First-principles data

AlNbO4 (aluminium niobate) [Pbcn, #60] by r²SCAN shifted to the HSE06 gap -> RI (long-wavelength limit) 2.18, ε∞ 4.77, refractive index at 589 nm 2.25, Δn (long-wavelength limit) 0.110, birefringence at 589 nm 0.137, Abbe value 24
LuAlO3 (LuAP) [I4/mcm, #140] by r²SCAN shifted to the HSE06 gap -> RI (long-wavelength limit) 1.95, ε∞ 3.81, refractive index at 589 nm 1.98, Δn (long-wavelength limit) 0.079, birefringence at 589 nm 0.084, Abbe value 57 [expt.: LuAlO3 (Pnma): refractive index 1.94 (single crystal, at 365 nm, Ce-activated)]
CrAgSrTe3 [P2_1/m, #11] by r²SCAN+rVV10 shifted to the HSE06 gap -> RI (long-wavelength limit) 3.43, ε∞ 11.8, refractive index at 589 nm 3.33, Δn (long-wavelength limit) 0.245, birefringence at 589 nm 0.529, optical absorption edge at 1 μm⁻¹ (direct transitions only) 0.87 eV
PtAu(SO4)2 [C2/m] by r²SCAN shifted to the HSE06 gap -> RI (long-wavelength limit) 2.01, ε∞ 4.03, Δn (long-wavelength limit) 0.097, birefringence at 589 nm 1.138, optical absorption edge at 1 μm⁻¹ (direct transitions only) 1.91 eV